Simulation summary

formula & symmetry & theory & remark & result \\
\hline
tetragonal Au3 Ba2 Sb4 Sc1 & P-4m2 & r2SCAN+rVV10 & - & E$_{hull}$ 111 meV atom⁻¹; crystal binding energy relative to isolated atoms 3.90 eV atom⁻¹; electronic DOS g(E$_F$) 0.54 per eV per atom; bare Sommerfeld coefficient 12.8 mJ/(mol K²); crystal density 8.55 g/cm^3; SOC-corrected formation energy -0.771 eV atom⁻¹ \\
trigonal Ca4 La1 Sr2 & P3m1 & r2SCAN & - & E$_{hull}$ 26 meV atom⁻¹; crystal binding energy relative to isolated atoms 2.24 eV atom⁻¹; electronic DOS g(E$_F$) 0.52 per eV per atom; bare Sommerfeld coefficient 8.54 mJ/(mol K²); crystal density 2.44 g/cm^3 \\
monoclinic Ag1 Al1 Mg5 & C2/c & r2SCAN & - & E$_{hull}$ 70 meV atom⁻¹; crystal binding energy relative to isolated atoms 2.16 eV atom⁻¹; electronic DOS g(E$_F$) 0.37 per eV per atom; bare Sommerfeld coefficient 6.09 mJ/(mol K²); crystal density 2.94 g/cm^3 \\
tetragonal Au1 Ba2 La1 & P4mm & r2SCAN & - & E$_{hull}$ 74 meV atom⁻¹; crystal binding energy relative to isolated atoms 3.24 eV atom⁻¹; electronic DOS g(E$_F$) 0.86 per eV per atom; bare Sommerfeld coefficient 8.12 mJ/(mol K²); crystal density 5.88 g/cm^3; SOC-corrected formation energy -0.390 eV atom⁻¹ \\
tetragonal Cu1 P2 Sm1 & I4/mmm & r2SCAN & - & E$_{hull}$ 37 meV atom⁻¹; electronic DOS g(E$_F$) 0.19 per eV per atom; bare Sommerfeld coefficient 1.84 mJ/(mol K²); crystal density 6.51 g/cm^3 \\
orthorhombic Ca1 Ir1 Sn1 & Pnma & r2SCAN & - & E$_{hull}$ 1 meV atom⁻¹; crystal binding energy relative to isolated atoms 4.80 eV atom⁻¹; electronic DOS g(E$_F$) 0.52 per eV per atom; bare Sommerfeld coefficient 3.69 mJ/(mol K²); crystal density 8.94 g/cm^3; SOC-corrected formation energy -0.620 eV atom⁻¹ \\
tetragonal Au1 Co1 Sn4 & P4/mmm & r2SCAN & - & E$_{hull}$ 69 meV atom⁻¹; crystal binding energy relative to isolated atoms 3.51 eV atom⁻¹; electronic DOS g(E$_F$) 0.39 per eV per atom; bare Sommerfeld coefficient 5.46 mJ/(mol K²); crystal density 9.09 g/cm^3; SOC-corrected formation energy 0.017 eV atom⁻¹ \\
orthorhombic Ca1 Ir1 Rh1 & Imma & r2SCAN & - & E$_{hull}$ 3 meV atom⁻¹; crystal binding energy relative to isolated atoms 5.38 eV atom⁻¹; electronic DOS g(E$_F$) 0.83 per eV per atom; bare Sommerfeld coefficient 5.91 mJ/(mol K²); crystal density 10.49 g/cm^3; SOC-corrected formation energy -0.500 eV atom⁻¹ \\
BaMg2AgIn & I4mm & r2SCAN & - & E$_{hull}$ 61 meV atom⁻¹; crystal binding energy relative to isolated atoms 2.43 eV atom⁻¹; electronic DOS g(E$_F$) 0.87 per eV per atom; bare Sommerfeld coefficient 10.20 mJ/(mol K²); crystal density 4.77 g/cm^3 \\
Ag5SbTe6 & C2/m & r2SCAN+rVV10 & - & E$_{hull}$ 25 meV atom⁻¹; crystal binding energy relative to isolated atoms 2.86 eV atom⁻¹; electronic DOS g(E$_F$) 0.50 per eV per atom; bare Sommerfeld coefficient 14.0 mJ/(mol K²); crystal density 7.79 g/cm^3; SOC-corrected formation energy -0.052 eV atom⁻¹ \\
cubic Ga1 Y2 Zn1 & Fm-3m & r2SCAN & - & E$_{hull}$ 30 meV atom⁻¹; crystal binding energy relative to isolated atoms 3.69 eV atom⁻¹; electronic DOS g(E$_F$) 0.61 per eV per atom; bare Sommerfeld coefficient 5.76 mJ/(mol K²); crystal density 5.75 g/cm^3 \\
orthorhombic C2 Cr1 La1 & Amm2 & r2SCAN & - & E$_{hull}$ 85 meV atom⁻¹; electronic DOS g(E$_F$) 0.34 per eV per atom; bare Sommerfeld coefficient 3.24 mJ/(mol K²); crystal density 6.04 g/cm^3 \\
tetragonal Co1 Hf2 Nb1 & P4/mmm & r2SCAN & - & E$_{hull}$ 72 meV atom⁻¹; crystal binding energy relative to isolated atoms 6.10 eV atom⁻¹; electronic DOS g(E$_F$) 0.78 per eV per atom; bare Sommerfeld coefficient 7.36 mJ/(mol K²); crystal density 11.73 g/cm^3; SOC-corrected formation energy -0.141 eV atom⁻¹ \\
orthorhombic Li1 Pr1 Sn2 & Cmcm & r2SCAN & 4f levels left out & E$_{hull}$ 19 meV atom⁻¹; electronic DOS g(E$_F$) 0.26 per eV per atom; bare Sommerfeld coefficient 2.48 mJ/(mol K²); crystal density 6.50 g/cm^3; SOC-corrected formation energy -0.657 eV atom⁻¹ \\
tetragonal Cu1 Fe1 Sn4 & I4/mcm & r2SCAN & - & E$_{hull}$ 185 meV atom⁻¹; crystal binding energy relative to isolated atoms 3.42 eV atom⁻¹; electronic DOS g(E$_F$) 0.29 per eV per atom; bare Sommerfeld coefficient 4.20 mJ/(mol K²); crystal density 8.16 g/cm^3; SOC-corrected formation energy 0.189 eV atom⁻¹ \\
Pt12AuIn3 & P4/mmm & r2SCAN & - & E$_{hull}$ 23 meV atom⁻¹; crystal binding energy relative to isolated atoms 5.23 eV atom⁻¹; electronic DOS g(E$_F$) 0.98 per eV per atom; bare Sommerfeld coefficient 37.1 mJ/(mol K²); crystal density 18.6 g/cm^3; SOC-corrected formation energy -0.279 eV atom⁻¹ \\